DFT results

formula; symmetry; theory; result
tetragonal niobium chromium nitride NbCrN; P4/nmm; r²SCAN; "unit cell volume (6 atoms) 66.50 Å³; volume per atom 11.08 Å³"
trigonal lithium zinc aluminum fluoride LiZnAlF₆; P312; PBE; "unit cell volume 95.16 Å³; number of atoms in the cell 9; volume per atom 10.57 Å³"